hexagonal strontium cadmium silicide (SrCdSi) in P-6m2; PET-MAD-S 1.6 (machine-learned potential); K0: 45 GPa
cubic Cs4ICl3 in Im-3m; GGA-PBE; K0: 18 GPa
monoclinic yttrium niobium oxide (YNbO4) in P2/c; GGA-PBEsol; K0: 161 GPa
monoclinic thallium gallium fluoride (Tl3GaF6) in P2_1/c; r2SCAN+rVV10; K0: 42 GPa
Ca3SiO5 in P4/mmm, no spin; r²SCAN; K0: 155 GPa
orthorhombic intermetallic Li4Pd3AuPb4 in C222; SevenNet-0 (machine-learned potential); K0: 42 GPa
PtCuAl3 in P3m1; GGA-PBEsol; K0: 135 GPa
cubic intermetallic Ag3Ir in Pm-3m; GGA-PBEsol; K0: 165 GPa
Al4Sb3As in P-43m; PET-OMAD-S (machine-learned potential); K0: 55 GPa
HfBe in Pm-3m; r²SCAN; K0: 126 GPa
cubic lithium silver germanide (LiAg2Ge) in Fm-3m; PET-OMAD-S (machine-learned potential); K0: 77 GPa
3C-GaP; GGA-PBE; K0: 78 GPa; vs measured: bulk modulus = 88.7 GPa (zincblende)
B2 CaTl; r²SCAN; K0: 37 GPa
cubic ZrC; GGA-PBEsol; K0: 237 GPa; vs measured: bulk modulus = 223 GPa (rock salt, single crystal, from measured single-crystal elastic constants)
NiRuAl in P3m1; GGA-PBEsol; K0: 213 GPa
cubic SrF2; optB88-vdW; K0: 73 GPa; vs measured: bulk modulus = 71.4 GPa (adiabatic)